First-principles data

According to a learned potential, harmonic, at constant volume, on a structure that the potential relaxed and DFT didn't, Sr2MgGe2O7 melilite has a constant-volume heat capacity C_V at 298 K (MLIP, harmonic approximation) of 224 J/(mol K). According to PET-OMat, harmonic, at constant volume, on a structure that the potential relaxed and DFT didn't, Li3MgCo4O8 [R-3m] has a constant-volume heat capacity C_V at 298 K (MLIP, harmonic approximation) of 304 J/(mol K). According to PET-MAD, harmonic, at constant volume, on a structure that the potential relaxed and DFT didn't, LuZrO3F [No. 4] has a constant-volume heat capacity C_V at 298 K (MLIP, harmonic approximation) of 118.8 J/(mol K). At the a learned potential, harmonic, at constant volume, on a structure that the potential relaxed and DFT didn't level, LiLa2SbO6 [No. 148] shows a constant-volume heat capacity C_V at 298 K (MLIP, harmonic approximation) of 195 J/(mol K).